| compound | symmetry | theory | result |
|---|---|---|---|
| PdGe on AlN(0001) | - | r2SCAN | interfacial energy 2.00 J/m2 |
| orthorhombic zirconium nitride iodide (ZrNI) | Pmmn | r2SCAN+rVV10 | energy cost of exfoliation per unit area (ΔE_exf) 15.6 meV/Å²; energy per atom required to isolate a layer from the bulk 40 meV atom⁻¹; monolayer ionization energy 6.20 eV; electron affinity E_EA of the free-standing monolayer 4.44 eV |